Computed values

Formula  Method  Volume of the conventional unit cell (hexagonal axes) [Å³]  Number of atoms in the cell
ilmenite KSbO₃  r²SCAN  462.6  30